Within r2SCAN+D3(BJ), As₄C₅ (space group R3c) is found to have a cell volume V (hexagonal axes, 54 atoms) of 1224 Å³ and a volume per atom of 22.66 Å³.

Within r2SCAN+U, CaFe3Ti4O12 (space group R3) is found to have a cell volume V (hexagonal axes, 60 atoms) of 627.6 Å³.

Within PBEsol, rosiaite (O₆PbSb₂) is found to have a cell volume V of 132.2 Å³, a number of formula units Z of 1 and a volume per atom of 14.69 Å³.

L12 Ni₃Pd was studied in MACE-MPA-0 (machine-learned potential), where its cell volume V equals 48.50 Å³ and its number of formula units Z equals 1.

Within MACE-MPA-0 (machine-learned potential), MoNi₃Ru₃Ti (space group P4mm) is found to have a cell volume V of 105.9 Å³, a number of formula units Z of 1 and a volume per atom of 13.23 Å³.

Within SOGGA, Au₄Cd₃Zr₂ (space group P3̄m1) is found to have a cell volume V (9 atoms) of 167.7 Å³.

Ti3O4 (space group I4/mmm) was studied in r2SCAN, where its cell volume V equals 138.7 Å³ and its number of formula units Z equals 2.

Within r2SCANh, MgN₂₄Ta₈Zn₁₅ (space group P1) is found to have a cell volume V of 604.3 Å³ and a number of atoms in the cell of 48.

Within r2SCAN, C₆Ge₅Si₃ (space group Cm) is found to have a cell volume V of 358.7 Å³ and a number of formula units Z of 2.

CMn₆NSn₂ (space group C2/m) was studied in r2SCAN (remark: doubtful), where its cell volume V (20 atoms) equals 279.1 Å³ and its volume per atom equals 13.96 Å³.

CuIn₂PSe₂ (space group I4̄m2) was studied in sX-LDA, where its cell volume V (12 atoms) equals 294.4 Å³.

CoSi₂Zr₂ (space group Immm) was studied in r2SCAN, where its cell volume V equals 158.0 Å³ and its number of atoms in the cell equals 10.

BiS₄Sc₆ (space group Cmcm) was studied in r2SCAN, where its cell volume V (44 atoms) equals 865.9 Å³.

BiKSTe (space group R3m) was studied in LDA, where its cell volume V (hexagonal axes) equals 363.1 Å³ and its number of formula units Z equals 3.

Within r2SCAN+rVV10, As₄INaO₆ (space group P6/mmm) is found to have a cell volume V of 212.6 Å³ and a number of atoms in the cell of 12.

InS₃Sc (space group Fddd) was studied in r2SCAN, where its cell volume V equals 1774 Å³ and its number of formula units Z equals 16.

Within r2SCAN+U, CrO₄Ru (space group Cmmm) is found to have a cell volume V of 121.7 Å³, a number of formula units Z of 2 and a volume per atom of 10.14 Å³.

TeZn (space group P6₃/mmc) was studied in PBEsol, where its cell volume V equals 91.32 Å³ and its number of atoms in the cell equals 4.

Within r2SCANh, AgAl₂CuTe₄ (space group I4̄) is found to have a cell volume V of 463.0 Å³ and a number of atoms in the cell of 16.

Within r2SCAN, Ir₃Mo (space group Pm3̄m) is found to have a cell volume V of 57.72 Å³ and a number of atoms in the cell of 4.

Within r2SCAN, As₂MoV (space group P6₃/mmc) is found to have a cell volume V of 129.7 Å³ and a number of formula units Z of 2.

Ca₂MoO₅ (space group C2) was studied in r2SCAN, where its cell volume V (16 atoms) equals 242.2 Å³.

Ag₄O₃ (space group I4₁/amd) was studied in HSE06, where its cell volume V equals 454.7 Å³ and its number of atoms in the cell equals 28.

Cu₄Rh (space group I4/m) was studied in r2SCAN, where its cell volume V (Z = 2) equals 120.0 Å³.

BaCu₂P₂ (space group I4/mmm) was studied in PET-OMAD-S (machine-learned potential), where its cell volume V equals 184.7 Å³ and its number of atoms in the cell equals 10.

Within r2SCAN, CaN₄Nb₂Zr (space group Pnnm) is found to have a cell volume V of 184.5 Å³, a number of atoms in the cell of 16 and a volume per atom of 11.53 Å³.

Within WC, AuSn4InSb4 (space group P2) is found to have a cell volume V (10 atoms) of 270.1 Å³.

CdPb₂Sn₃Te₆ (space group P4/mmm) was studied in optB86b-vdW, where its cell volume V equals 386.4 Å³, its number of atoms in the cell equals 12 and its volume per atom equals 32.20 Å³.

Within MS-B86bl, AlFe₃ (space group Fm3̄m) is found to have a cell volume V (Z = 4) of 189.1 Å³.

Pt2NBr (space group P-4m2) was studied in MACE-MPA-0 (machine-learned potential) (remark: doubtful: it relaxed to a cell whose proportions differ from the given one's by over 8%), where its cell volume V equals 69.40 Å³ and its number of atoms in the cell equals 4.

Within PBEsol, KSc2F7 (space group Cmmm) is found to have a cell volume V of 278.0 Å³, a number of atoms in the cell of 20 and a volume per atom of 13.90 Å³.

N₃TaZr (space group Pnma) was studied in PET-MAD-S 1.6 (machine-learned potential), where its cell volume V equals 213.4 Å³ and its number of atoms in the cell equals 20.